Simulation summary

- W₂Ge₃C₅ (No. 119): LDA conventional cell volume 244.8 Å³, number of formula units Z 2
- Tl2WO2F4 (C2): r2SCAN+rVV10 volume of the unit cell 290.0 Å³, number of atoms in the cell 18
- ordered PbGe₀.₅Sn₀.₅ (No. 156): r²SCAN volume of the conventional unit cell (8 atoms) 279.8 Å³
- Cr3MnIn2 (P4mm): MACE-MPA-0 (machine-learned potential) cell volume V (6 atoms) 93.20 Å³
- Rb₂In₂Se₃S (No. 6): SevenNet-l3i5 (machine-learned potential) cell volume V 230.6 Å³, number of formula units Z 1
- CsAg3Se2 (C2/m): r2SCAN+rVV10 unit cell volume (24 atoms) 614.2 Å³, volume per atom 25.59 Å³
- SrMg (No. 221): GGA-PBE cell volume V (2 atoms) 74.09 Å³, volume per atom 37.05 Å³
- YSc₂N₃ (No. 139): PET-OMAD-S (machine-learned potential) volume of the unit cell (Z = 2) 147.4 Å³
- SrMgH4 (P4/mmm): GGA-PBE volume of the unit cell (6 atoms) 75.46 Å³
- Zn2Sn2AsP2Sb (P1): SevenNet-0 (machine-learned potential) volume of the conventional unit cell 207.2 Å³, number of formula units Z 1
- Pt7Sn3 (C2/m): r²SCAN unit-cell volume 338.8 Å³, number of formula units Z 2
- NiCuAl4 (C2/m): MACE-MPA-0 (machine-learned potential) cell volume V (Z = 2) 166.9 Å³, volume per atom 13.91 Å³
- ordered InP₀.₅As₀.₅ (No. 25): PET-OMAD-S+D3(BJ) (machine-learned potential) unit cell volume (12 atoms) 311.9 Å³
- LaNbSe₄ (No. 115): MACE-MPA-0 (machine-learned potential) (remark: doubtful) volume of the unit cell 152.7 Å³, number of atoms in the cell 6
- Ba₃Te₂O₉ (No. 194): r²SCAN unit cell volume 456.7 Å³, number of formula units Z 2, volume per atom 16.31 Å³
- Pt2Pd3Cu (P4/mmm): SevenNet-0 (machine-learned potential) conventional cell volume (Z = 1) 89.16 Å³, volume per atom 14.86 Å³
- FeCoB (No. 69): MACE-MPA-0 (machine-learned potential) cell volume (24 atoms) 212.7 Å³, volume per atom 8.863 Å³
- Pb8U3Te5O32 (P-1): HSE06 unit cell volume (Z = 1) 707.5 Å³
- Zr₂Pt₆B (No. 225): SevenNet-l3i5 (machine-learned potential) unit cell volume 570.8 Å³, number of atoms in the cell 36
- SrCaAuAg (No. 216): r²SCAN cell volume V 421.6 Å³, number of atoms in the cell 16
- 3R-copper indium oxide: SevenNet-0 (machine-learned potential) volume of the unit cell (hexagonal axes, Z = 3) 170.5 Å³, volume per atom 14.21 Å³
- HfAuAg₂ (No. 139): rSCAN volume of the conventional unit cell 142.9 Å³, number of formula units Z 2
- ordered MgS₀.₅Se₀.₅ (No. 156): r²SCAN volume of the conventional unit cell 97.30 Å³, number of atoms in the cell 4
- Zn₂GeTe₄ (No. 121): r²SCAN volume of the conventional unit cell (14 atoms) 433.9 Å³
- Ca3Ni7Cu2 (R-3m): r²SCAN volume of the conventional unit cell (hexagonal axes, Z = 3) 517.3 Å³
- BaAgCuSiTe₄ (No. 82): HSE06+D3 unit cell volume 461.1 Å³, number of atoms in the cell 16, volume per atom 28.82 Å³
- AgSn₂SeS₃ (No. 166): r2SCAN+rVV10 unit cell volume (hexagonal axes) 999.2 Å³, number of formula units Z 6, volume per atom 23.79 Å³
- ErZrRu2 (P4/mmm): r²SCAN cell volume 72.04 Å³, number of formula units Z 1
- Cu₃Ni (No. 139): GGA-PBEsol cell volume (Z = 2) 88.17 Å³, volume per atom 11.02 Å³
- CuMnF₄ (No. 2): r2SCAN+U conventional cell volume (Z = 2) 146.2 Å³
- α-molybdenum diboride (No. 191): r²SCAN unit-cell volume (Z = 1) 26.23 Å³
- MgCd₇C₄ (No. 215): MACE-MPA-0 (machine-learned potential) cell volume V 202.3 Å³, number of formula units Z 1